Simulation summary

Compound & Symmetry & Case & Theory & Remark & Result \\
\hline
Zr4Ta4Se3S & I4mm & - & rVV10 & - & elastic constant C33 71.54 GPa; elastic constant C44 34.05 GPa; Poisson's ratio (Hill average) 0.244 \\
MnTi10Sb5 & I422, no. 97 & - & r²SCAN & - & states at the Fermi level 0.73 per eV per atom \\
AlZr2Si3 & Amm2, no. 38 & - & r²SCAN & - & elastic constant (C11) 260 GPa; elastic constant (C12) 111 GPa; elastic constant (C13) 59.6 GPa; elastic constant (C22) 241 GPa; elastic constant (C23) 66.0 GPa; elastic constant (C33) 185 GPa \\
NaSr4Sb3O12 & P21/c & 121Sb Mössbauer spectrum & r²SCAN & - & mean isomer shift against InSb 7.10 mm/s \\
InNi5Ce & P63/mmc, no. 194 & - & r²SCAN & - & volume 14.3 Å³/atom \\
amorphous Zr68P19Si8Pt5 & - & - & r²SCAN & a learned potential made the glass; this method failed its lab check & total thermal conductivity (600 K) 8.00 W/(m K) \\
ScLu3O6 & R-3, no. 148 & - & r²SCAN with HSE06 band edges & only lower bounds & p type limit above valence band 0.51 eV; n type limit below conduction band -0.08 eV \\
IrRuInBa3O9 & P63mc, no. 186 & - & r²SCAN & - & energy above hull 10 meV/atom; cohesive energy 5.24 eV/atom; density 7.58 g/cm³; formation energy with spin-orbit coupling -2.085 eV/atom \\
15R-SiC & R3m & B on Si's site, site 3a at 0 0 0.53, in the growth that favours it most & r²SCAN with HSE06 band edges & further charges may be stable & formation energy with Fermi level in mid gap 1.54 eV \\
ScSbTe3 & Pnma, no. 62 & - & r²SCAN+rVV10 & - & volume 32.5 Å³/atom \\
rock-salt SrS & Fm-3m & Y on Sr's site, in the growth that favours it most & r²SCAN+rVV10 with HSE06 band edges & further charges may be stable & formation energy with Fermi level at valence band top (charge +1) -2.80 eV; formation energy with Fermi level at valence band top (charge 0) 0.59 eV \\
P42/mnm ZnSb2O6(100) on P213 RuGe(100) & - & - & r²SCAN+rVV10 & - & work of separation 2.11 J/m²; shortest distance across 1.81 Å; interface dipole 1.47 eV \\